Task: estimate the r2SCAN+rVV10 result for ZnGaAl2(110) (space group No. 123).
Answer: work function φ 4.13 eV